DFT results

According to DFT-r2SCAN, tetragonal Rb2Sr(O2)2 (I-42d) has a density of 4.03 g/cm³, an energy above competing phases of 1 meV/atom and a cohesive energy of 3.66 eV/atom.